r2SCAN run on Li2PdF4 in P21/c finished: theoretical energy gap = 1.08 eV
GW (G₀W₀@HSE06) run on antimonselite (Sb2Se3), -3% biaxial strain in the (010) plane finished: theoretical energy gap = 1.30 eV; vs experiment: unstrained Sb2Se3 (orthorhombic, Pnma): band gap 1.2 eV
PBEsol run on Ta2ScLaO8 in C2 finished: theoretical energy gap = 3.65 eV
GW (G₀W₀@r²SCAN) run on AlGaS3 in Cc, start: r²SCAN finished: theoretical energy gap = 3.94 eV
LDA run on Al2Fe6O in Fm-3m, spins parallel finished: theoretical energy gap = 0.00 eV
HSE06 run on NiCs2H6 in Fm-3m finished: theoretical energy gap = 4.50 eV
r²SCAN+rVV10 run on Rb3GdI4Br2 in C2 finished: theoretical energy gap = 2.86 eV
r2SCAN run on La4Rh4InPb in C2/m finished: theoretical energy gap = 0.00 eV
HSE06 run on BixSc1−xFeO3 (x = 0.5) in R3c, substitutionally disordered alloy finished: theoretical energy gap = 3.09 eV
HSE06 run on Mo2RbCs3S8 in P-3m1 finished: theoretical energy gap = 2.60 eV
PBEsol run on SrIn2O4 in Pnma, +1.6% biaxial strain in the (001) plane finished: theoretical energy gap = 1.81 eV; vs experiment: unstrained SrIn2O4 (tunnel structure, Pnma): band gap 3.6 eV
r2SCAN run on Rb3Na4Au4 in Immm finished: theoretical energy gap = 0.00 eV